According to r²SCAN with HSE06 band edges, interstitial Ti (Tiᵢ) in PbTi₃O₇ in P2₁/m (remark: further charges may be stable) has a zero phonon line (hole capture at charge +3) of 2.85 eV, a relaxation energy (hole capture at charge +3) of 0.67 eV, a mean phonon energy (hole capture at charge +3) of 86 meV, a lower bound on the Huang Rhys factor (hole capture at charge +3) of 7.8, a classical barrier to nonradiative capture (hole capture at charge +3) of 1.77 eV and an emission peak if radiative (hole capture at charge +3) of 2.18 eV.

At the r²SCAN+rVV10 with HSE06 band edges level, N replacing Se (NSe) in ordered MgTe₀.₅Se₀.₅ in Cm (on the 2a site, fractional coordinates 0.18, 0, 0.05) (remark: further charges may be stable) shows a zero phonon line (electron capture at charge 0) of 2.48 eV, a relaxation energy (electron capture at charge 0) of 0.69 eV, a mean phonon energy (electron capture at charge 0) of 21 meV, a lower bound on the Huang Rhys factor (electron capture at charge 0) of 32.4, a classical barrier to nonradiative capture (electron capture at charge 0) of 1.15 eV and an emission peak if radiative (electron capture at charge 0) of 1.79 eV.